{"compound": "ilmenite CdSnO3", "method": "LDA", "unit cell volume (hexagonal axes, 30 atoms) [Å³]": 379.0}
{"compound": "cubic SrSnF6", "space_group": "Fm-3m", "method": "PET-MAD-S 1.6 (machine-learned potential)", "unit cell volume [Å³]": 673.5, "number of atoms in the cell": 32, "volume per atom [Å³]": 21.05}
{"compound": "K2Ca2BiAs", "space_group": "P4mm", "method": "SevenNet-0 (machine-learned potential)", "unit cell volume (6 atoms) [Å³]": 224.6}
{"compound": "monoclinic K3NaTe4O10", "space_group": "Pm", "method": "PBEsol", "unit cell volume [Å³]": 377.8, "number of formula units Z": 1}
{"compound": "CaRhIn5", "space_group": "P4/mmm", "method": "r²SCAN", "unit cell volume [Å³]": 162.6, "number of atoms in the cell": 7}
{"compound": "Lu2InSn3O6", "space_group": "C2/m", "method": "SevenNet-l3i5 (machine-learned potential)", "unit cell volume [Å³]": 386.6, "number of atoms in the cell": 24, "volume per atom [Å³]": 16.11}
{"compound": "orthorhombic W3SiO8", "space_group": "Immm", "method": "r²SCAN", "unit cell volume (24 atoms) [Å³]": 245.0}
{"compound": "orthorhombic CuPdSn8", "space_group": "C222", "method": "r²SCAN", "unit cell volume (20 atoms) [Å³]": 480.8, "volume per atom [Å³]": 24.04}
{"compound": "rhombohedral Ba2In17", "space_group": "R-3m", "method": "r²SCAN", "unit cell volume (hexagonal axes) [Å³]": 1631, "number of atoms in the cell": 57}
{"compound": "Cr2IrSe5", "space_group": "P-1", "method": "r2SCAN+rVV10", "unit cell volume [Å³]": 315.0, "number of formula units Z": 2}
{"compound": "tetragonal Ga2AlP3", "space_group": "I-4m2", "method": "r²SCAN", "unit cell volume [Å³]": 244.4, "number of atoms in the cell": 12, "volume per atom [Å³]": 20.37}
{"compound": "monoclinic TlBSe2S", "space_group": "Cc", "method": "r2SCAN+rVV10", "unit cell volume (Z = 4) [Å³]": 457.6}
{"compound": "orthorhombic Bi2S2BrI", "space_group": "Pmm2", "method": "rev-vdW-DF2", "unit cell volume (6 atoms) [Å³]": 203.3, "volume per atom [Å³]": 33.89}
{"compound": "cubic Ba2AgSb", "space_group": "Fm-3m", "method": "r2SCAN+rVV10", "unit cell volume (Z = 4) [Å³]": 563.4, "volume per atom [Å³]": 35.21}
{"compound": "monoclinic CsY(TeO3)2", "space_group": "P2_1/c", "method": "r²SCAN", "unit cell volume [Å³]": 388.8, "number of atoms in the cell": 20}
{"compound": "trigonal V4Ga2GeC", "space_group": "P-3m1", "method": "SevenNet-l3i5 (machine-learned potential)", "unit cell volume (8 atoms) [Å³]": 107.0}
{"compound": "cubic TiNi2Ag", "space_group": "Fm-3m", "method": "EAM (force field)", "unit cell volume (Z = 4) [Å³]": 231.3}
{"compound": "α-PbO2-type MgF2", "method": "PBE+D3(BJ)", "unit cell volume (Z = 4) [Å³]": 133.5}
{"compound": "tetragonal Ag2HgGeS4", "space_group": "I-4", "method": "MACE-MPA-0 (machine-learned potential)", "unit cell volume [Å³]": 383.2, "number of atoms in the cell": 16}
{"compound": "trigonal TiCo2P2", "space_group": "P-3m1", "method": "MACE-MPA-0 (machine-learned potential)", "unit cell volume [Å³]": 65.27, "number of formula units Z": 1, "volume per atom [Å³]": 13.05}
{"compound": "tetragonal Hg4S2SeTe", "space_group": "I-4", "method": "Stillinger-Weber (force field)", "unit cell volume (16 atoms) [Å³]": 445.0}
{"compound": "tetragonal CsPt5InTe2", "space_group": "P4/mmm", "method": "r²SCAN", "unit cell volume (Z = 1) [Å³]": 207.6}
{"compound": "LaNiSn2", "space_group": "Cmcm", "method": "r²SCAN", "unit cell volume [Å³]": 376.8, "number of formula units Z": 4, "volume per atom [Å³]": 23.55}
{"compound": "cubic SrF2", "space_group": "Fm-3m", "method": "SevenNet-l3i5 (machine-learned potential)", "unit cell volume [Å³]": 201.4, "number of atoms in the cell": 12}
{"compound": "HgWTe2", "space_group": "P-6m2", "method": "r2SCAN+D4", "unit cell volume (4 atoms) [Å³]": 108.9}
{"compound": "trigonal AcMnTeO6", "space_group": "P-31c", "method": "r²SCAN", "unit cell volume [Å³]": 254.8, "number of formula units Z": 2}
{"compound": "Y2PdGe", "space_group": "Amm2", "method": "MACE-MPA-0 (machine-learned potential)", "unit cell volume (8 atoms) [Å³]": 185.2}
{"compound": "orthorhombic SrPr2Pt3", "space_group": "Cmcm", "method": "r2SCAN+rVV10", "unit cell volume [Å³]": 1780, "number of atoms in the cell": 72}
{"compound": "rhombohedral Pb3Nb2O8", "space_group": "R-3m", "method": "MACE-MPA-0 (machine-learned potential)", "unit cell volume (hexagonal axes) [Å³]": 663.4, "number of formula units Z": 3}
{"compound": "tetragonal Hf5Pd3", "space_group": "P4/mmm", "method": "SevenNet-0 (machine-learned potential)", "unit cell volume (Z = 1) [Å³]": 154.5, "volume per atom [Å³]": 19.31}
{"compound": "cubic BaSnO3", "space_group": "Pm-3m", "method": "PW91", "unit cell volume [Å³]": 72.45, "number of atoms in the cell": 5, "volume per atom [Å³]": 14.49}
{"compound": "monoclinic HfSe3", "space_group": "P2_1/m", "method": "LDA", "unit cell volume (Z = 2) [Å³]": 174.0}